DFT results

Fr₃H₂Br (P3̄m1)
functional: r²SCAN+rVV10
absolute value of eQV_zz/h at the bromine nucleus: 15.7 MHz
highest zero-field quadrupole resonance frequency of the Br nuclei: 7.87 MHz

Y₈Ge₃Se₄S (R3̄m)
functional: DFT (r2SCAN)
absolute value of eQV_zz/h at the sulfur nucleus: 1.79 MHz
highest zero-field quadrupole resonance frequency of the S nuclei: 0.896 MHz